{"formula": "YBiTiO6", "sg": "P312", "xc": "r2SCAN+rVV10", "unit cell volume [Å³]": 117.2, "number of atoms in the cell": 9}
{"formula": "NbRh", "sg": "Pm-3m", "xc": "optPBE-vdW", "unit-cell volume (Z = 1) [Å³]": 32.76}
{"formula": "Cu6PbTe8W", "sg": "F-43m", "xc": "SG4", "cell volume [Å³]": 1703, "number of formula units Z": 4}
{"formula": "TlZnMoO4(OH)", "sg": "P21", "xc": "r2SCAN+rVV10", "unit cell volume (18 atoms) [Å³]": 261.5}
{"formula": "Ag2F", "sg": "R-3m", "xc": "r2SCAN", "cell volume (hexagonal axes, Z = 3) [Å³]": 133.2}
{"formula": "Ag5Au3", "sg": "Pm", "xc": "PBE", "conventional cell volume (Z = 1) [Å³]": 144.6}
{"formula": "Br2Cl2K2Mg", "sg": "I4/mmm", "xc": "PBEsol", "unit-cell volume (14 atoms) [Å³]": 396.2, "volume per atom [Å³]": 28.30}
{"formula": "AlIn3O6", "sg": "R-3", "xc": "PBE0", "cell volume (hexagonal axes) [Å³]": 705.8, "number of formula units Z": 6}